crystal; space group; case; method; remark; result
rhombohedral Cl₄NaTl₃; R3m; -; r²SCAN+rVV10; -; net magnetization 0.00 μ_B/atom
monoclinic Cs₂HfS₆Tm₂; C2/m; -; r²SCAN+rVV10 shifted to the HSE06 gap; 4f levels left out; "E_onset (direct absorption, α = 1/μm) 3.68 eV; calculated excess of the optical onset over the energy gap 0.78 eV; E_onset (direct absorption, α = 10/μm) 3.85 eV; α at 589 nm (direct transitions only) 0.00 per μm; photovoltaic efficiency limit of a 0.5 μm film from direct optical transitions 0.6 %"
Zn3Ga5; R-3m; -; BEEF-vdW; -; bulk modulus K 44 GPa
Ba3AgGa4; Pmmn; -; DFT-r2SCAN; -; ΔEf -0.42 eV per atom
orthorhombic Co₇Ni₃; Amm2; wavelength: 555, thickness: 10; PBEsol, for the best-conducting or the mean polarisation; above a zero of ε1 at 10.49 eV that is too damped to count; lowest plasmon energy for the electric field along the most conductive direction or averaged over directions 11.60 eV
tetragonal Mg₁₄NiO₁₆Zn; P4/mmm; -; r²SCAN+U; -; specific heat capacity at constant volume cV (T = 298 K) 0.826 J/(g K)
orthorhombic O₃Te; Pnma; -; DFT-r2SCAN; -; electron effective mass m* 0.66 m_0
tetragonal CoMgP₂Ru; I4̄m2; -; DFT-r2SCAN; -; "Co NQCC (absolute value) 55.5 MHz; highest pure quadrupole resonance frequency of cobalt 11.9 MHz; EFG Vzz (Ru) -1.88 ×10²¹ V/m²; (Vxx − Vyy)/Vzz at the Ru site 0.00; Ru NQCC (absolute value) 20.9 MHz; highest pure quadrupole resonance frequency of ruthenium 6.28 MHz"